First-principles data

## GaAlP2 (#160)
r2SCAN results
constant-volume specific heat capacity at 298 K: 0.530 J g⁻¹ K⁻¹

## Mn(N2H5)2(SO4)2 (manganese hydrazinium sulfate) (#2)
r2SCAN+U+rVV10 results
constant-volume specific heat capacity at 298 K: 0.901 J g⁻¹ K⁻¹

## Cs2LiMnO4 (#36)
r2SCAN+U results
constant-volume specific heat capacity at 298 K: 0.408 J g⁻¹ K⁻¹

## Cs2Se (Pnma)
r2SCAN+rVV10 results
constant-volume specific heat capacity at 298 K: 0.215 J g⁻¹ K⁻¹

## Bi2OSe2 (P4/nmm)
r2SCAN+rVV10 results
constant-volume specific heat capacity at 298 K: 0.199 J g⁻¹ K⁻¹

## MgSn2O3 (#62)
r2SCAN results
constant-volume specific heat capacity at 298 K: 0.397 J g⁻¹ K⁻¹

## PtTe2F (C2/m)
r2SCAN+rVV10 results
constant-volume specific heat capacity at 298 K: 0.202 J g⁻¹ K⁻¹

## C-type neodymium oxide
r2SCAN results
constant-volume specific heat capacity at 298 K: 0.311 J g⁻¹ K⁻¹

## MgCoCr4O8 (F-43m)
r2SCAN+U results
constant-volume specific heat capacity at 298 K: 0.595 J g⁻¹ K⁻¹

## TlSCN (thallium thiocyanate) (#57)
r2SCAN results
constant-volume specific heat capacity at 298 K: 0.302 J g⁻¹ K⁻¹

## CuMnVO4 (Cmcm)
r2SCAN+U results
constant-volume specific heat capacity at 298 K: 0.587 J g⁻¹ K⁻¹

## Sr3HoRhO6 (#167)
r2SCAN results
constant-volume specific heat capacity at 298 K: 0.363 J g⁻¹ K⁻¹

## CaMg4S5 (#12)
r2SCAN results
constant-volume specific heat capacity at 298 K: 0.759 J g⁻¹ K⁻¹

## kawazulite (Bi2Te2Se)
r2SCAN+rVV10 results
constant-volume specific heat capacity at 298 K: 0.163 J g⁻¹ K⁻¹

## SbAsP2 (#8)
r2SCAN+rVV10 results
constant-volume specific heat capacity at 298 K: 0.349 J g⁻¹ K⁻¹

## SrCa4S5 (#12)
r2SCAN results
constant-volume specific heat capacity at 298 K: 0.566 J g⁻¹ K⁻¹

## In4Se3 (tetraindium triselenide) (#58)
r2SCAN+rVV10 results
constant-volume specific heat capacity at 298 K: 0.244 J g⁻¹ K⁻¹

## BeSiP2 (#122)
r2SCAN results
constant-volume specific heat capacity at 298 K: 0.750 J g⁻¹ K⁻¹

## BaTh(PO4)2 (C2/c)
r2SCAN results
constant-volume specific heat capacity at 298 K: 0.364 J g⁻¹ K⁻¹

## NiMnF6 (#148)
r2SCAN+U results
constant-volume specific heat capacity at 298 K: 0.698 J g⁻¹ K⁻¹

## olivine-type Mg2SnS4
r2SCAN results
constant-volume specific heat capacity at 298 K: 0.531 J g⁻¹ K⁻¹

## MgFeCr4O8 (Cm)
r2SCAN+U results
constant-volume specific heat capacity at 298 K: 0.604 J g⁻¹ K⁻¹

## U3O8(OH)2 (#2)
r2SCAN results
constant-volume specific heat capacity at 298 K: 0.311 J g⁻¹ K⁻¹

## BaSiO3 (barium metasilicate) (#19)
r2SCAN results
constant-volume specific heat capacity at 298 K: 0.414 J g⁻¹ K⁻¹

## Tm(OH)2Cl (#11)
r2SCAN+rVV10 results
constant-volume specific heat capacity at 298 K: 0.412 J g⁻¹ K⁻¹

## Mg3NF3 (Pm-3m)
r2SCAN results
constant-volume specific heat capacity at 298 K: 0.963 J g⁻¹ K⁻¹

## Sr3CaSn4O12 (#6)
r2SCAN results
constant-volume specific heat capacity at 298 K: 0.414 J g⁻¹ K⁻¹

## Cs3BiO3 (#198)
r2SCAN+rVV10 results
constant-volume specific heat capacity at 298 K: 0.242 J g⁻¹ K⁻¹

## MgRuF6 (R-3)
r2SCAN results
constant-volume specific heat capacity at 298 K: 0.676 J g⁻¹ K⁻¹

## Ge2P2S6 (#7)
r2SCAN+rVV10 results
constant-volume specific heat capacity at 298 K: 0.537 J g⁻¹ K⁻¹

## CsLi2Cl3 (#60)
r2SCAN+rVV10 results
constant-volume specific heat capacity at 298 K: 0.536 J g⁻¹ K⁻¹

## La3MnAlSe7 (P63)
r2SCAN+rVV10 results
constant-volume specific heat capacity at 298 K: 0.271 J g⁻¹ K⁻¹